DFT results

DFT-HSE06 run on trigonal Ba₂CaScTi₂O₉ (P-3m1, trigonal) finished: unit-cell volume (Z = 1) = 192.1 Å³
vdW-DF-cx run on rhombohedral Sb₄Te₂S (R-3m, rhombohedral) finished: cell volume (hexagonal axes, 21 atoms) = 616.6 Å³, volume per atom = 29.36 Å³
DFT-PBEsol run on orthorhombic Zr₂GeSiO₈ (Pmmm, orthorhombic) finished: unit cell volume = 130.8 Å³, number of formula units Z = 1
DFT (LDA) run on PbFCl-type lanthanum fluorosulfide finished: volume of the conventional unit cell = 108.9 Å³, number of atoms in the cell = 6
r2SCAN+D3(BJ)-ATM run on Ti4AlGeN2 (P-6m2) finished: cell volume = 102.1 Å³, number of atoms in the cell = 8
r2SCAN+U run on triclinic FeB₃O₆ (P-1, triclinic) finished: unit-cell volume (20 atoms) = 211.0 Å³
PET-OMat-S (machine-learned potential) run on rhombohedral Zn₆MgS₆Se (R3m, rhombohedral) finished: unit cell volume (hexagonal axes, 42 atoms) = 885.5 Å³
DFT-r2SCAN run on cubic FeNiRh₄S₈ (F-43m, cubic) finished: unit cell volume (56 atoms) = 894.8 Å³, volume per atom = 15.98 Å³
PET-OMAD-S (machine-learned potential) run on HPC-bismuth oxide finished: volume of the conventional unit cell (20 atoms) = 298.9 Å³
DFT-HSE06 run on orthorhombic barium magnesium fluoride (Cmc2₁, orthorhombic) finished: cell volume = 354.7 Å³, number of formula units Z = 4
r2SCAN+D4 run on triclinic C₃H₄N₂I (P-1, triclinic) finished: volume of the unit cell (Z = 2) = 273.2 Å³, volume per atom = 13.66 Å³
DFT-PBE run on orthorhombic Pb₂SbF₇ (Cmcm, orthorhombic) finished: cell volume = 686.8 Å³, number of formula units Z = 4
DFT-PBEsol run on rhombohedral Hf₃NbN₃ (R3m, rhombohedral) finished: unit cell volume (hexagonal axes) = 267.7 Å³, number of formula units Z = 3, volume per atom = 12.75 Å³
DFT-r2SCAN run on LiScO2 (I41/amd) finished: volume of the unit cell = 163.0 Å³, number of atoms in the cell = 16, volume per atom = 10.19 Å³
DFT-r2SCAN run on orthorhombic potassium aurate (Cmcm, orthorhombic) finished: volume of the conventional unit cell (16 atoms) = 305.1 Å³
r2SCAN+rVV10+SOC run on hexagonal NaCdP (P6₃/mmc, hexagonal) finished: volume of the unit cell (6 atoms) = 131.4 Å³, volume per atom = 21.90 Å³